DFT results

GGA-PBEsol predicts that ZnCdO4 (P21/c) has a unit-cell volume (12 atoms) of 131.9 Å³ and a volume per atom of 10.99 Å³.
rSCAN predicts that ZrTi2TaSi8 (Pmm2) has a unit-cell volume of 179.4 Å³ and a number of atoms in the cell of 12.
PW91 gives SrAl2Si2 (P-3m1) a unit-cell volume (5 atoms) of 114.5 Å³.
GGA-PBE gives LaNiBN (P4/nmm) a unit-cell volume of 104.9 Å³ and a number of atoms in the cell of 8.
r2SCAN+U gives Ba2NdFeO5 (Ima2) a unit-cell volume (36 atoms) of 579.2 Å³.
PET-OMat-S (machine-learned potential) predicts that GaAl2N3 (I-4m2) has a unit-cell volume (Z = 2) of 132.1 Å³.
r²SCAN gives tetragonal PdO a unit-cell volume (4 atoms) of 50.08 Å³.
r²SCAN gives Al5HfN6 (C2/m) a unit-cell volume of 214.1 Å³, a number of atoms in the cell of 24 and a volume per atom of 8.921 Å³.
GGA-PBEsol gives K2Li4AsSb (Pmm2) a unit-cell volume of 198.7 Å³ and a number of formula units Z of 1.
LDA gives perovskite-type LaRh3B a unit-cell volume of 74.23 Å³ and a number of atoms in the cell of 5.
r²SCAN predicts that Sc6Mg2C (Fm-3m) has a unit-cell volume of 789.1 Å³ and a number of atoms in the cell of 36.
HSEsol gives K3Se2Cl (P-62m) a unit-cell volume (12 atoms) of 405.0 Å³ and a volume per atom of 33.75 Å³.
r2SCAN+U+rVV10 predicts that Tl3VCl6 (P21/c) has a unit-cell volume of 559.0 Å³ and a number of formula units Z of 2.
GFN1-xTB (tight binding) gives Si3C (R3m) a unit-cell volume (hexagonal axes, Z = 3) of 195.3 Å³ and a volume per atom of 16.27 Å³.
r²SCAN gives W (Im-3m) a unit-cell volume (2 atoms) of 31.44 Å³.
r²SCAN predicts that CaEr2S4 (Pnma) has a unit-cell volume (Z = 4) of 646.5 Å³.
MACE-MPA-0 (machine-learned potential) gives HfPtSi (F-43m) a unit-cell volume of 225.6 Å³ and a number of formula units Z of 4.
GGA-PBEsol gives Na2HgF4 (C2/m) a unit-cell volume of 210.3 Å³ and a number of atoms in the cell of 14.
r2SCAN+D4 predicts that ZrCl4 (P2/c) has a unit-cell volume of 282.8 Å³, a number of atoms in the cell of 10 and a volume per atom of 28.28 Å³.
PET-MAD-S 1.6 (machine-learned potential) predicts that V4Au5 (I4/mmm) has a unit-cell volume of 284.0 Å³ and a number of formula units Z of 2.
LDA gives Al4NP2As (Pmm2) a unit-cell volume of 139.8 Å³ and a number of formula units Z of 1.
SevenNet-0 (machine-learned potential) predicts that SrMgAu (Pnma) has a unit-cell volume (Z = 4) of 322.9 Å³ and a volume per atom of 26.91 Å³.
r²SCAN predicts that KAg2SbS3 (P-1) has a unit-cell volume of 702.5 Å³ and a number of formula units Z of 4.
SevenNet-l3i5 (machine-learned potential) predicts that VPd7 (I4/mmm) has a unit-cell volume (16 atoms) of 242.6 Å³ and a volume per atom of 15.17 Å³.
r²SCAN gives Co3CuNi4 (P4/mmm) a unit-cell volume of 85.48 Å³ and a number of atoms in the cell of 8.
rVV10 gives ZrSn2S3Se3 (P3m1) a unit-cell volume (9 atoms) of 224.1 Å³.
r2SCAN+rVV10 predicts that SnSe (P21/m) has a unit-cell volume of 107.3 Å³, a number of atoms in the cell of 4 and a volume per atom of 26.83 Å³.
GGA-PBEsol gives Ti2NiP (P21/m) a unit-cell volume of 108.7 Å³, a number of formula units Z of 2 and a volume per atom of 13.59 Å³.
MACE-MPA-0 (machine-learned potential) gives BaSrCa2O2S2 (P3m1) a unit-cell volume of 201.4 Å³, a number of formula units Z of 1 and a volume per atom of 25.17 Å³.
r²SCAN predicts that SrFe2As2 (I4/mmm) has a unit-cell volume of 199.8 Å³, a number of atoms in the cell of 10 and a volume per atom of 19.98 Å³.
r²SCAN predicts that Cd2AlPO2 (Cmc21) has a unit-cell volume (Z = 4) of 406.5 Å³ and a volume per atom of 16.94 Å³.
GGA-PBEsol gives Hf7SnO16 (I-4m2) a unit-cell volume of 526.6 Å³ and a number of formula units Z of 2.